First-principles data

Task: estimate the MACE-MPA-0 (machine-learned potential) result for a (100)-oriented Al1 Au8 surface [#12] (17.6 Å film).
Answer: E_surf 0.84 J/m²

Task: estimate the r2SCAN+rVV10 result for the (10-11) surface of CuInSn3S8 [R3m].
Answer: E_surf 0.58 J/m²